DFT results

Within DFT (r2SCAN), YSc3Hf (P-1) is found to have a bulk modulus of 59 GPa.
Within DFT (r2SCAN), CdCo3N (Pm-3m) is found to have a colour CIELAB (L*) of 73, a colour CIELAB (a*) of 6, a colour CIELAB (b*) of 12 and a colour CIELAB (C*) of 13.
Within r2SCAN+rVV10 with HSE06 band edges, Fm-3m NaI(100) on Pmn21 Cu3AsS4(110) is found to have a valence offset (film less substrate) of -0.981 eV and a conduction offset (film less substrate) of 2.52 eV.
F replacing Te (F_Te) in Cd3Mg2TeS4 (I-4m2) (Δμ at the growth limit of lowest defect ΔHf) was studied in r2SCAN+rVV10 with HSE06 band edges, where its formation energy with Fermi level at valence band top (charge +1) equals 1.09 eV and its formation energy with Fermi level at valence band top (charge -1) equals 2.94 eV.
Within r2SCAN+rVV10 shifted to the HSE06 gap, Mg2SCl2 (P-3m1) is found to have an onset of direct absorption at 1 per μm of 5.52 eV, a theoretical onset above band gap of 0.39 eV, an onset of direct absorption at 10 per μm of 5.98 eV, a direct absorption at 589 nm of 0.00 per μm and an efficiency of an ideal solar cell 0.5 μm thick by direct absorption of 0.0 %.
Within r2SCAN+rVV10, glassy Si32.5B1.7O62.5N3.3 (remark: a learned potential made the glass; the cells have voids; this method failed its lab check; its conductivities tend to be low) is found to have a Allen-Feldman thermal conductivity (600 K) of 1.15 W/(m K).
Within r2SCAN+rVV10 shifted to the HSE06 gap, Cd2TeSe (R3m) is found to have a refractive index at long wavelengths of 2.62, an electronic permittivity of 6.85, a refractive index at 589 nm of 2.78, a birefringence at long wavelengths of 0.011, a birefringence at 589 nm of 0.046 and an onset of direct absorption at 1 per μm of 1.14 eV.
Conduction-band electrons in defect chalcopyrite Al2HgSe4 was studied in r2SCAN + spin-orbit coupling, where its highest power factor over relaxation time (300 K) equals 3.0 ×10¹⁰ W/(m K² s), its highest power factor over relaxation time (600 K) equals 11 ×10¹⁰ W/(m K² s) and its highest power factor over relaxation time (900 K) equals 21 ×10¹⁰ W/(m K² s).
Within hybrid DFT (HSE06), IrIn5 (I4/mcm) is found to have a density of states within about 0.4 eV of the Fermi level of 0.305 states/eV per atom.
Within r2SCAN+rVV10, ZrCuKTeS2 (Cmcm) is found to have a states at the Fermi level of 0.058 per eV per atom.
Within r2SCAN+rVV10, Sb2Se2S (R-3m) is found to have a volume of 26.2 Å³ per atom.
P-62m Pd2Si(0001) on Fm-3m CeO2(111) was studied in r2SCAN+rVV10, where its shortest distance across equals 1.70 Å and its interface dipole equals 0.0186 eV.